Simulation summary

rev-vdW-DF2 run on LiSn2As2 in R3m finished: volume of the conventional unit cell (hexagonal axes, 15 atoms) = 385.5 Å³, volume per atom = 25.70 Å³
r2SCAN run on theta-tantalum nitride in P-6m2, no. 187 finished: cell volume V (Z = 1) = 21.54 Å³, volume per atom = 10.77 Å³
PET-MAD-S 1.6 (machine-learned potential) run on rhombohedral SnAl3Pd4 in R3, no. 146 finished: unit cell volume (hexagonal axes, Z = 3) = 369.7 Å³
r2SCAN+rVV10 run on orthorhombic Dy2Se2S in Pnma, no. 62 finished: cell volume V (20 atoms) = 468.6 Å³